At the r²SCAN + SOC level, Hf$_2$FeRh [P4/mmm] shows an orbital moment of Fe for c-axis magnetisation of 0.031 μB, an orbital moment of Rh for c-axis magnetisation of -0.002 μB and a Rh orbital magnetic moment (spin quantization axis along a) of 0.012 μB.